With r2SCAN, we obtain for MnPa2SeS4 (C2/m) a manganese 3d density of states at the Fermi energy per eV per manganese atom of 0.062, a protactinium 6d density of states at the Fermi energy per eV per protactinium atom of 0.064, a protactinium 5f density of states at the Fermi energy per eV per protactinium atom of 0.25, a selenium 4p density of states at the Fermi energy per eV per selenium atom of 0.004 and a sulfur 3p density of states at the Fermi energy per eV per sulfur atom of 0.008.
With r2SCAN, we obtain for YSc2IrO8 (Cmmm) an yttrium 4d density of states at the Fermi energy per eV per yttrium atom of 0.017, a scandium 3d density of states at the Fermi energy per eV per scandium atom of 0.026, an iridium 5d density of states at the Fermi energy per eV per iridium atom of 0.65 and an oxygen 2p density of states at the Fermi energy per eV per oxygen atom of 0.17.
Calculations on V6PtGa (Pm-3) with r2SCAN yield a vanadium 3d density of states at the Fermi energy per eV per vanadium atom of 1.01, a platinum 5d density of states at the Fermi energy per eV per platinum atom of 0.26, a gallium 4s density of states at the Fermi energy per eV per gallium atom of 0.026 and a gallium 4p density of states at the Fermi energy per eV per gallium atom of 0.19.
With r2SCAN, we obtain for Ni8InSn2 (Immm) a nickel 3d density of states at the Fermi energy per eV per nickel atom of 0.83, an indium 5s density of states at the Fermi energy per eV per indium atom of 0.066, an indium 5p density of states at the Fermi energy per eV per indium atom of 0.17, a tin 5s density of states at the Fermi energy per eV per tin atom of 0.046 and a tin 5p density of states at the Fermi energy per eV per tin atom of 0.26.